We ran optB88-vdW on AgLuSSe (R-3m) and found that its unit-cell volume (hexagonal axes, Z = 6) is 547.0 Å³.